Calculated properties

LaYO3 [Ibca, orthorhombic] by r2SCAN+rVV10 => work of adhesion to Al(111) by r2SCAN+rVV10 1.20 J/m²